Compound  Symmetry  Case  Theory  Remark  Result
Mg2ZnP2  P3m1  -  r²SCAN  -  B0 71 GPa
Zr6Ru6OsAl(11-20) slab  R-3, no. 148  -  r²SCAN  -  E_vac − EF 3.7 eV
NbW8  I4/mmm, no. 139  -  r²SCAN  -  E_f 0.0 eV atom⁻¹
MnNpF6  Fm-3m  -  r2SCAN+U  -  absolute local spin moment on Mn including SOC 4.25 μ_B; absolute local spin moment on Np including SOC 2.44 μ_B
RbLiTiI6  P312, no. 149  -  r2SCAN+rVV10  -  E_f -1.1 eV atom⁻¹
keatite (SiO2)  P4_32_12, no. 96  uniaxial [001] strain of +1.5%  CHGNet 0.3.0 (machine-learned potential)  -  E(ε) − E(0) 0.383 meV per atom; uniaxial normal stress (compression negative) 0.683 GPa
ScNi4Al  F-43m, no. 216  -  r²SCAN  -  C_abs/V of a small sphere in water (400–700 nm) 18 μm²/μm³; C_abs/V of a small sphere in water (700–1350 nm) 3.8 μm²/μm³
Y2RhAu  P4/mmm, no. 123  -  r²SCAN  -  modulus of rigidity 32.4 GPa; Young's modulus of elasticity 88.0 GPa; Poisson's ratio 0.36; mass density 9.22 g/cm^3; bulk modulus (K) 104 GPa; AU 0.03
BaCa2Pd2  C2/m, no. 12  -  r²SCAN  -  C_abs/V of a small sphere in water (400–700 nm) 31 μm²/μm³; C_abs/V of a small sphere in water (700–1350 nm) 8.1 μm²/μm³
Ru4GeSi3  P4/mmm, no. 123  -  PET-OMat-S (machine-learned potential)  -  elastic stiffness coefficient c44 77.58 GPa; Poisson's ratio (Voigt–Reuss–Hill average) 0.307; longitudinal sound velocity vl (polycrystalline) 6.494 km s⁻¹; speed of sound (shear waves, polycrystal) 3.430 km s⁻¹; Debye temperature derived from elastic moduli 485.8 K
La3Pt2Au3  Cmcm  -  r²SCAN  -  wavelength of the reflectance dip 510 nm; reflectance at the dip minimum 40 %
C14H18O3  P2_1, no. 4  -  r2SCAN+rVV10  -  occupation n_2p per C atom 2.8; occupied C 2p band center relative to the valence band maximum -5.27 eV; occupation n_1s per H atom 0.7; occupied H 1s band center relative to the valence band maximum -5.49 eV; occupation n_2p per O atom 4.3; occupied O 2p band center relative to the valence band maximum -4.49 eV
tetragonal WO3  P4/nmm, no. 129  electrons in the conduction band  HSE06 with spin–orbit coupling  -  maximum S²σ/τ at 300 K 14 ×10¹⁰ W/(m K² s); maximum S²σ/τ at 600 K 28 ×10¹⁰ W/(m K² s); maximum S²σ/τ at 900 K 41 ×10¹⁰ W/(m K² s)
Ni3Ge0.5Sn0.5  Pm-3m, no. 221  randomly mixed alloy  r²SCAN  -  enthalpy of mixing 13.3 meV per atom; alloy interaction parameter 0.213 eV per shared site; mass density 9.56 g/cm^3; excess volume over the linear Vegard interpolation between end members 0.3 %
Tl2HgSe2(010) slab  Pbam, no. 55  film 5.7 angstroms in thickness  HSE06  -  γ_surf 0.2 J/m2
FeSi4P4  P1, no. 1  57Fe Mössbauer resonance  r²SCAN  -  chemical isomer shift of Fe relative to metallic α-iron 0.13 mm/s; Fe quadrupole splitting 0.42 mm/s; electric field gradient (EFG) Vzz at iron nuclei 2.49 ×10²¹ V/m²; EFG asymmetry parameter η at the Fe site 0.28
NiAg2Cu2Ir2  P1, no. 1  P1 configuration, 46% heteroatomic pairs  HSE12s  -  calculated electronic band gap 0.0 eV
BaYbFe4O7  P2_1, no. 4  -  HSE06  -  magnitude of the largest Fe magnetic moment within atomic spheres 3.75 μ_B; magnitude of the largest Yb magnetic moment within atomic spheres 0.98 μ_B; magnitude of the largest O magnetic moment within atomic spheres 0.19 μ_B
LiYSe2  P4/mmm, no. 123  fixed LiYS2 cell  vdW-DF3-opt1  -  calculated electronic band gap 0.0 eV
Sr2YNpS6  P2_1/c, no. 14  -  r2SCAN+rVV10  -  E_hull 80 meV per atom; cohesion energy 5.26 eV atom⁻¹; mass density 4.52 g/cm^3; ΔEf with SOC -2.114 eV atom⁻¹
BiSbAsTe3SI  R3m  -  rev-vdW-DF2  -  mean atomic volume 31 Å3/atom
Eu3Rh4Pb13  Pm-3n, no. 223  -  r²SCAN  -  volume dependence of the magnetic moment, ∂ln m/∂ln V 0.03; bulk modulus (K) 64.5 GPa
Tl2ScPuS4  P2/m, no. 10  -  r2SCAN+rVV10  -  E_f -1.5 eV atom⁻¹
amorphous Sm0.9Ti0.1O1.33N0.15 on 4H-SiC  -  -  r2SCAN with hybrid band edges  a learned potential made the glass; this method failed a lab check: barrier for electrons; 4f levels left out  ΔEc (insulator relative to the semiconductor) -0.30 eV